First-principles data

Q: What does HSE06+SOC give for ZnIn2Te4 [P-42m]?
A: The ratio of electrical conductivity to relaxation time at 600 K without doping is 2.4e-05 ×10¹⁸ per Ω m s and the ratio of electrical conductivity to relaxation time at 900 K without doping is 0.0028 ×10¹⁸ per Ω m s.

Task: estimate the DFT-r2SCAN result for Ti6Ga2As [P-62m].
Answer: n(As 4s) per atom summed over filled states 1.5, occupied As 4s band center relative to the Fermi level -12.17 eV, n(As 4p) per atom summed over filled states 3.9 and occupied As 4p band center relative to the Fermi level -4.25 eV

Q: What does DFT-r2SCAN give for Sr3Co3N5 [P-1]?
A: The slope of ln(magnetic moment) vs. ln(volume) is 0.75 and the modulus of hydrostatic compression is 108 GPa.

Task: estimate the r²SCAN+U result for NaBaPuCl6 [P-31c].
Answer: magnetic moment 0.56 μ_B/atom

Q: What does DFT-r2SCAN give for LHO (La2Hf2O7) [Cmc21]?
A: The n (E ∥ a) is 2.101, the index of refraction for b-polarized light is 2.055 and the n (E ∥ c) is 2.062.

Q: What does DFT-r2SCAN give for the Fe3AlGe (10-11) surface [R-3m] (FeAl-terminated, with Ge beneath)?
A: The outward displacement of the outermost Fe atoms relative to the slab centre is -0.44 Å and the outward displacement of the outermost Al atoms relative to the slab centre is -0.26 Å.

Task: estimate the r²SCAN+rVV10 result for C32H30O8S2 [P-1].
Answer: mean Bader atomic volume of carbon 9.7 Å³, mean Bader atomic volume of hydrogen 5.7 Å³, mean Bader atomic volume of oxygen 16.9 Å³ and mean Bader atomic volume of sulfur 22.8 Å³

Task: estimate the DFT-r2SCAN result for MnAl2Si [P42/mnm].
Answer: magnetic moment 0.00 μ_B/atom

Q: What does DFT-r2SCAN give for K3PdRh3O8 [R-3m]?
A: The ΔE_hull is 10 meV atom⁻¹, the cohesive energy is 4.23 eV atom⁻¹ and the calculated density is 5.49 g/cm³.

Task: estimate the DFT-PBEsol result for LiLa2CuO2Se2 [P-4m2].
Answer: softest optical mode frequency at q = 0 (negative if unstable) 69.30 cm^-1, average high-frequency dielectric constant 7.084, direction-averaged n(0) 2.662 and refractive index difference n_e − n_o -0.146

Q: What does DFT-r2SCAN give for MgPt6Al [P4/mmm]?
A: The imaginary part of the interband dielectric function at 3 eV is 14 and the imaginary part of the interband dielectric function at 5 eV is 6.4.

Q: What does DFT-r2SCAN give for YTi2Pt2In3 [Amm2]?
A: The mean imaginary dielectric constant ε₂ due to interband transitions at wavelengths of 800 to 2500 nm is 42.

Task: estimate the DFT-r2SCAN result for SrPH [R3m].
Answer: E(VB) − E(VB−1) 0.00 eV

Task: estimate the r²SCAN+rVV10 with HSE06 band edges result for the lithium interstitial in rubidium chloroplatinate (Rb2PtCl6) [Fm-3m] (remark: further charges may be stable).
Answer: (+/0) level relative to the valence band maximum 2.11 eV and (+/0) level's depth below the conduction band minimum 1.04 eV

Q: What does DFT-r2SCAN give for AgAlTeSe [I212121]?
A: The Kurtz–Perry effective second-harmonic generation coefficient d_KP is 18.0 pm/V, the maximum SHG coefficient d for parallel pump and harmonic polarizations is 24.6 pm/V and the nonlinear optical Miller delta δ_M is 0.088 pm/V.

Task: estimate the r²SCAN+SOC result for C4H8AgNO3S2 [P21/c].
Answer: spin splitting of the valence band 0.00 meV, valence-band spin-splitting constant 0.00 eV Å, conduction-electron spin splitting 0.00 meV and spin-splitting strength α in the conduction band 0.00 eV Å

Task: estimate the HSE06+SOC result for free holes in InPSe3S [P1].
Answer: Seebeck coefficient at 900 K and a carrier concentration of 1e+18 cm⁻³ 715 uV/K, Seebeck coefficient at 900 K and a carrier concentration of 1e+19 cm⁻³ 517 uV/K, Seebeck coefficient at 900 K and a carrier concentration of 1e+20 cm⁻³ 327 uV/K and Seebeck coefficient at 900 K and a carrier concentration of 1e+21 cm⁻³ 165 uV/K

Task: estimate the r²SCAN+U result for GaAlV4O8 [I-4m2].
Answer: compression modulus 210 GPa

Task: estimate the r²SCAN+rVV10 result for P63/mmc Pt2B(0001) on C2/c YNbO4(010).
Answer: shortest interfacial contact distance 2.19 Å and interfacial dipole 1.01 eV

Q: What does DFT-r2SCAN give for the beta-Ca3Al2N4 (100) surface (terminated by a half-occupied layer of Ca, with CaN beneath)?
A: The surface energy σ is 1.14 J/m^2.

Q: What does DFT-r2SCAN give for Pa3P4 [I-43d]?
A: The R at λ = 450 nm is 49 %, the R at λ = 550 nm is 52 %, the R at λ = 633 nm is 45 % and the R at λ = 650 nm is 44 %.

Task: estimate the DFT-r2SCAN result for elemental chlorine (Cl) [Cmce].
Answer: electron effective mass m* 4.06 m₀

Q: What does DFT-r2SCAN give for ThP2N4 [C2]?
A: The effective mass of holes at an angle of 8° to [10−1] is 0.75 m₀, the effective mass of holes at an angle of 4° to [101] is 1.9 m₀ and the hole effective mass along the b axis is 3.7 m₀.

Task: estimate the DFT-HSE06 result for GaAl7N4Sb4 [R3m].
Answer: V/N 17.5 Å³ per atom